With HSE, we obtain for Ru$_{4}$C$_{2}$SSe (P-6m2) a lowest zone-centre optic mode frequency (negative when imaginary) of -36.34 1/cm.
With r²SCAN, we obtain for AlSiO3 (P-31m) a hole Fröhlich coupling constant of 2.38, a hole polaron binding energy of 252 meV, a polaron effective mass m$_{p}$* (holes) of 1.8 m0 and a mean LO phonon frequency ω$_{LO}$ of 102 meV.
With r²SCAN+rVV10, we obtain for YMoSe$_{3}$ (P-1) a mass density of 5.89 g/cm^3, an energy relative to competing phases of 96 meV/atom, a cohesion energy of 5.03 eV atom⁻¹ and an electronic density of states at the Fermi level N(E$_{F}$) of 0.14 per eV per atom.
Calculations on LaPdP (P63/mmc) with r²SCAN yield a ħω_p (intraband, unscreened) of 1.50 eV, a lowest unscreened intraband plasma energy over electric-field directions of 1.08 eV, a first (lowest) plasmon energy of 13.74 eV, a solar absorptivity of the opaque material of 56 %, a daylight transmission at 10 nm thickness of 27 % and a spectral width of the indefinite-permittivity range of 0.00 eV.